Computed values

| Compound | Symmetry | Case | Functional | Remark | Result |
|---|---|---|---|---|---|
| AgAsF4 | P4/mmm | - | HSE | - | onset energy of strong light absorption (abs. coeff. 10/μm) 5.644 eV; spectral reflectance at 589 nm 8.111 %; optical constant n at 589 nm 1.796; 589 nm extinction coefficient 0.000; optical constant n at 193 nm 2.500; 193 nm extinction coefficient 0.944 |
| PuAgLiBr6 | P-31c | - | r²SCAN+rVV10 | - | formation energy -1.36 eV atom⁻¹ |
| BiInNaH | P63mc | - | r²SCAN | - | reciprocal of the direction-averaged inverse hole effective mass 0.102 mₑ |
| Cr3Sn | Pm-3n | - | GGA-PBEsol | - | bulk elastic modulus 218 GPa |
| Zr2WO4(PO4)2 | Pbcn | W vacancy | HSE | - | trap level Et − Ev (−1/−2) 3.64 eV; trap depth Ec − Et (−1/−2) 1.64 eV; trap level Et − Ev (−2/−4) 4.38 eV; trap depth Ec − Et (−2/−4) 0.90 eV |
| fcc yttrium trihydride | - | - | r²SCAN | - | Y 4d projected DOS at the Fermi level (states/eV per Y atom) 0.25; H 1s projected DOS at the Fermi level (states/eV per H atom) 0.006 |
| NbCrSe5 | P21/m | - | r²SCAN+rVV10 | - | intraband plasma frequency 1.43 eV; √⟨v_F²⟩ 2.63 ×10⁵ m/s; resistivity–mean free path product (ρλ) 69.4 ×10⁻¹⁶ Ω m²; smallest principal plasma frequency 0.77 eV; largest intraband plasma frequency 2.09 eV; product of bulk resistivity and mean free path (ρ0λ) along the optimal axis 35.2 ×10⁻¹⁶ Ω m² |
| CrAlGaF6 | C2 | - | r²SCAN + SOC | - | MAE density 0.50 MJ/m³; MCA energy 0.42 meV per magnetic atom; anisotropy field Ba 3.7 T; dimensionless magnetic hardness (κ) 2.30; theoretical (BH)_max 24 kJ/m³; μ₀M_spin 0.35 T |
| C18H20CoN4O6 | P-1 | - | r²SCAN+rVV10 | - | N 2p orbital occupancy per atom 3.6; occupied N 2p band centre relative to the VBM -6.35 eV; H 1s orbital occupancy per atom 0.6; occupied H 1s band centre relative to the VBM -7.12 eV; Co 3d orbital occupancy per atom 7.2; occupied Co 3d band centre relative to the VBM -1.78 eV |
| Pb2LiNaCl6 | R3 | - | r²SCAN shifted to the HSE06 gap + SOC | - | photon energy at which the direct absorption coefficient reaches 1 μm⁻¹ 4.18 eV; calculated absorption onset relative to the band gap 0.14 eV; photon energy at which the direct absorption coefficient reaches 10 μm⁻¹ 4.27 eV; absorption coefficient at 589 nm from direct transitions 0.00 per μm; limiting efficiency of a 0.5-micrometre-thick solar cell based on the direct absorption spectrum 0.0 % |
| Y2PtSn6 | Cmmm | - | r²SCAN | - | theoretical density 7.97 g/cc; energy relative to the most stable decomposition products 22 meV/atom; cohesive energy of the solid 4.31 eV atom⁻¹; total DOS at the Fermi energy 0.34 per eV per atom |
| Ga4TeSe3 | P63mc | +0.5% uniaxial strain along [1-100] | DFT-LDA | - | volume per atom 25.2 Å3/atom |
| Te2SeO7 | Pmn21 | - | G0W0@r²SCAN | - | calculated direct–fundamental quasiparticle gap difference (G₀W₀, electron–hole interaction neglected) 0.10 eV |
| PtPd3Sc4 | R-3m | - | r²SCAN | - | shear modulus 41.3 GPa; E-modulus 112 GPa; Poisson's ratio σ 0.36; theoretical density 8.09 g/cc; modulus of hydrostatic compression 129 GPa; universal anisotropic index 0.11 |
| Sc2TeSe2 | Immm | nitrogen on the selenium site, under the most favorable growth conditions for the defect | r²SCAN+rVV10 with HSE06 band edges | - | formation energy (EF = Eg/2) 0.94 eV |
| Pm-3m TiIr3(110) on top of P42/mnm SnO2(110) | - | - | r²SCAN+rVV10 | this method failed a lab check: work of separation | work of separation W_sep 2.13 J/m2 |